Simulation summary

compound  symmetry  theory  magnetic moment [μB per formula unit]
Cu4PSe4I  #82  r2SCAN meta-GGA  0.00